Simulation summary

- Al₁₂Sr₈AsO₂₄I (P4̄3m): r²SCAN total magnetic moment 0.00 μB per formula unit